Calculated properties

Task: estimate the r2SCAN+rVV10 result for a self-localized hole in As3SbSe6 (P2_1/m, no. 11) (remark: no self-trapped carrier was found).
Answer: polaron stabilization energy 0.00 eV

Q: What does r2SCAN give for ScSeO (P-1)?
A: The mass density is 4.450 g/cm3, the mean nearest-neighbor separation is 2.203 angstrom, the a-axis length is 3.536 angstrom, the b is 4.895 angstrom, the lattice parameter c is 6.553 angstrom and the ⟨dNN⟩ (O site, 4-fold coordination) is 2.216 angstrom.